PBE+D3(BJ) gives ScB$_{5}$N$_{6}$ (space group P$\bar{6}$m2) a cell volume V (Z = 1) of 122.1 Å³. r2SCAN+rVV10 gives BiSnF5 (space group P21/c) a cell volume V (28 atoms) of 418.0 Å³. r²SCAN predicts that Na$_{3}$Ag$_{2}$CuC$_{6}$N$_{6}$ (space group C2/m) has a cell volume V (Z = 2) of 607.3 Å³. PET-OMAD-S (machine-learned potential) predicts that PbSnSeS (space group I$\bar{4}$m2) has a cell volume V (16 atoms) of 417.3 Å³. r²SCAN predicts that Li2MgCdN2 (space group R3m) has a cell volume V (hexagonal axes, 18 atoms) of 204.1 Å³. PBEsol predicts that Pd$_{9}$Cr$_{2}$Mg (space group I4/mmm) (remark: not the ground state) has a cell volume V of 687.9 Å³ and a number of formula units Z of 4. PBE predicts that Ni$_{2}$PtFe (space group C2/m) has a cell volume V (Z = 2) of 100.6 Å³ and a volume per atom of 12.57 Å³. PBEsol predicts that BaSnZr2O6 (space group P4/mmm) has a cell volume V (10 atoms) of 143.7 Å³. r2SCAN+D3(BJ) predicts that ilmenite-type MgSnO3 (space group R-3) has a cell volume V (hexagonal axes, 30 atoms) of 335.1 Å³ and a volume per atom of 11.17 Å³. LDA predicts that NiCoO$_{4}$ (space group Amm2) has a cell volume V (12 atoms) of 101.6 Å³. r²SCAN gives PbSnAg$_{5}$O$_{6}$ (space group P312) a cell volume V (Z = 1) of 191.0 Å³. r²SCAN gives NiY$_{6}$Si$_{2}$S$_{14}$ (space group P3) a cell volume V (23 atoms) of 473.6 Å³. PBEsol predicts that Zn$_{2}$Pb$_{3}$Se$_{2}$Te$_{3}$ (space group Cm) has a cell volume V of 620.7 Å³ and a number of atoms in the cell of 20. PBEsol gives PtRu (space group P$\bar{6}$m2) a cell volume V (2 atoms) of 28.42 Å³. r²SCAN gives Y$_{2}$C$_{3}$N$_{6}$ (space group C2/m) a cell volume V (22 atoms) of 280.3 Å³ and a volume per atom of 12.74 Å³. PBE+D3(BJ) gives ordered VSe$_{0.5}$Te$_{1.5}$ (space group P3m1) a cell volume V of 136.4 Å³ and a number of atoms in the cell of 6. r2SCAN+D3(BJ) predicts that AgMgCsS$_{2}$ (space group Cmme) has a cell volume V of 535.4 Å³ and a number of atoms in the cell of 20. MACE-MPA-0 (machine-learned potential) predicts that TiNbHfGeO$_{8}$ (space group P222) has a cell volume V (12 atoms) of 124.7 Å³. PET-OMAD-S (machine-learned potential) predicts that GePbCSn (space group P3m1) has a cell volume V (4 atoms) of 88.21 Å³ and a volume per atom of 22.05 Å³. r²SCAN predicts that FeBa$_{2}$F$_{6}$ (space group I4/mmm) has a cell volume V (18 atoms) of 274.1 Å³ and a volume per atom of 15.23 Å³. PBE gives CrAgS$_{2}$ (space group R3m) a cell volume V (hexagonal axes) of 221.0 Å³, a number of atoms in the cell of 12 and a volume per atom of 18.41 Å³. WC predicts that ZnMn (space group Pm$\bar{3}$m) has a cell volume V (Z = 1) of 25.38 Å³ and a volume per atom of 12.69 Å³. r²SCAN gives Sr2BiNbO6 (space group P21/c) a cell volume V (20 atoms) of 293.6 Å³. r²SCAN gives triclinic BaSrGa₂Se₅ (space group #2) a cell volume V of 549.9 Å³ and a number of atoms in the cell of 18.